DFT results

Q: What does r2SCAN+rVV10 give for La8Sn3Te4S (R-3m)?
A: The E_form is -1.60 eV atom⁻¹.

Q: What does HSE06 give for Cu3PS4 (copper thiophosphate) (Pmn21, no. 31)?
A: The computed smallest direct band-gap energy Eg,dir is 2.41 eV.

Q: What does PBEsol0 give for LaSbAs2O8 (I-4)?
A: The computed Eg is 5.07 eV.

Q: What does r2SCAN+U shifted to the HSE06 gap give for La2NiIrO6 (P-1, no. 2)?
A: The computed excess of the optical onset over the energy gap is 0.14 eV, the direct absorption onset at α = 10 μm⁻¹ is 1.79 eV, the direct-transition absorption coefficient α(589 nm) is 7.2 per μm and the photovoltaic efficiency limit of a 0.5 μm film from direct optical transitions is 23.1 %.

Task: estimate the HSE06 result for TaMoSe2Te2 (P3m1, no. 156) (remark: doubtful).
Answer: maximum site-projected spin moment 0.574 μ_B

Q: What does HSE06 give for ZnO (R3m)?
A: The computed Eg is 2.46 eV.
In experiments on ZnO (hexagonal, P63mc), the band gap is 3.3 eV.

Q: What does r2SCAN give for hilgardite-1A (Ca2B5O9Cl·H2O) (P1, no. 1)?
A: The principal component of the electric field gradient at the chlorine site is 2.66 ×10²¹ V/m², the chlorine electric field gradient (EFG) asymmetry parameter is 0.30, the modulus of the chlorine nuclear quadrupole coupling e²Qq/h is 5.25 MHz and the highest pure quadrupole resonance frequency of chlorine is 2.66 MHz.

Q: What does r2SCAN+U give for rhombohedral bismuth ferrite?
A: The crystal density is 8.29 g/cc and the decomposition energy ΔEd (compound minus competing phases) is 4 meV per atom.
Experiment gives it a density of 8.4 g/cm³.

Task: estimate the r2SCAN result for Ti3Ni3Pd (P63/m).
Answer: 450 nm reflectance 59 %, 550 nm reflectance 56 %, 633 nm reflectance 55 % and 650 nm reflectance 55 %

Task: estimate the r2SCAN result for YMg7Ni5 (Imm2).
Answer: average Bader charge of Y 1.43 e, average Bader charge of Mg 1.34 e and average Bader charge of Ni -2.16 e

Q: What does r2SCAN+rVV10 give for glassy In2O3-SnO2-WO3 (molar ratio 51.5:39.4:9.1) (remark: a learned potential made the glass)?
A: The Cahill–Pohl κ_min at 300 K is 0.88 W/(m K), the Cahill-Pohl minimum thermal conductivity at high temperature is 0.97 W/(m K), the longitudinal acoustic (LA) sound velocity vLA is 4.85 km/s and the transverse sound velocity vt is 2.43 km/s.

Q: What does r2SCAN give for PdTiO4 (Cmmm, no. 65)?
A: The principal component of the electric field gradient at the titanium site is -1.90 ×10²¹ V/m², the titanium electric field gradient (EFG) asymmetry parameter is 0.96, the modulus of the titanium nuclear quadrupole coupling e²Qq/h is 11.4 MHz and the highest pure quadrupole resonance frequency of titanium is 2.19 MHz.

Task: estimate the HSE06 result for TlIn3Br8 (C2/m, no. 12).
Answer: computed Eg 3.34 eV

Q: What does r2SCAN+U and HSE06 give for BaMnSnF6 (P3, no. 143)?
A: The piezoelectric stress coefficient e33 maximized over crystal orientation is 1.06 C/m², the largest longitudinal piezoelectric charge coefficient is 24.0 pC/N, the largest shear piezoelectric strain coefficient is 47.2 pC/N, the hydrostatic charge coefficient dh (absolute value) is 9.8 pC/N, the largest longitudinal open-circuit electric field per unit uniaxial stress is 119 mV m/N and the maximum thickness-mode electromechanical coupling coefficient k_t² is 7.2 %.

Q: What does r2SCAN give for MoFe2B4 (Immm, no. 71)?
A: The elastic stiffness C44 is 175 GPa, the elastic stiffness C55 is 211 GPa and the elastic stiffness C66 is 216 GPa.

Task: estimate the r2SCAN+rVV10 result for Cu5Al6 (Immm, no. 71) (cell parameters taken from Pt5Al6).
Answer: DOS within ~0.4 eV of EF 0.280 states/eV per atom

Q: What does r2SCAN give for Mn3Be2Si4 (C2/c, no. 15)?
A: The computed band gap in the semiconducting spin channel is 0.97 eV.

Q: What does r2SCAN+U give for NaCeMgCl6 (P-31c, no. 163)?
A: The Js is 0.048 T.

Task: estimate the r2SCAN result for KPbVO4 (Pnma, no. 62) (remark: has imaginary modes; without LO-TO splitting).
Answer: highest Γ-point phonon frequency 899 cm-1

Q: What does r2SCAN+D3(BJ) give for Cl substituting for S (site 3 of 3) in a sheet of Pt2S3Se (1 in 18) (remark: doubtful)?
A: The vacuum work function is 5.00 eV.

Task: estimate the r2SCAN result for Pa2NiC2 (I4/mmm, no. 139).
Answer: total magnetic moment per atom 0.00 Bohr magnetons per atom

Q: What does r2SCAN+rVV10 with HSE06 band edges give for interstitial H in In7AlAs8 (F-43m) (in the growth that favours it most) (remark: further charges may be stable)?
A: The formation energy ΔEf with the Fermi level at the center of the bandgap is 1.59 eV.

Q: What does HSE06+SOC give for Ba3Sr3As4P2 (P-62m, no. 189)?
A: The intrinsic Seebeck coefficient at 600 K with DOS scattering is -529 uV/K and the intrinsic Seebeck coefficient at 900 K with DOS scattering is -408 uV/K.

Q: What does MACE-MPA-0 (machine-learned potential) give for Cd2Be3Se5 (I-4m2) (remark: without LO-TO splitting)?
A: The highest Γ-point phonon frequency is 533 cm-1.

Q: What does r2SCAN give for V3MoC4 (P63/mmc, no. 194) (remark: the magnetic order is undecided)?
A: The site magnetic moment (max.) is 0.19 μ_B, the Js is 0.06 T, the abs(P(EF)) is 42 % and the energy by which FM order is favored over the best competing order is 1 meV per magnetic atom.

Q: What does LDA give for GaSCl (Amm2, no. 38)?
A: The electron effective mass m* is 0.35 mₑ.

Q: What does PBEsol give for Cs2Rb2IBr3 (Cm, no. 8)?
A: The atomic volume is 45.1 Å^3/atom.

Task: estimate the r2SCAN+rVV10 result for trigonal Ni2In3(0001) grown on trigonal Si3N4(10-10).
Answer: shortest distance across the interface 2.11 Å and interface dipole potential -0.10 eV

Task: estimate the vdW-DF-cx result for a (110) film of Y3Pt2Ni (~12 Å thick ({110} of the parent cubic lattice)).
Answer: vacuum work function 2.78 eV

Task: estimate the r2SCAN result for Ni15CuSn4 (P4/mmm, no. 123).
Answer: shortest Ni–Cu bond length 2.45 Å, shortest Ni–Ni bond length 2.45 Å and shortest Ni–Sn bond length 2.60 Å

Task: estimate the r2SCAN+SOC result for electrons in CdAlAsSe (R3m, no. 160).
Answer: maximum power factor divided by relaxation time at 300 K 1.4 ×10¹⁰ W/(m K² s), maximum power factor divided by relaxation time at 600 K 3.8 ×10¹⁰ W/(m K² s) and maximum power factor divided by relaxation time at 900 K 8.2 ×10¹⁰ W/(m K² s)

Q: What does r2SCAN give for Ca2Ni3GaSi4 (P-4m2, no. 115)?
A: The imaginary part of the interband dielectric function at 3 eV is 10 and the imaginary part of the interband dielectric function at 5 eV is 7.8.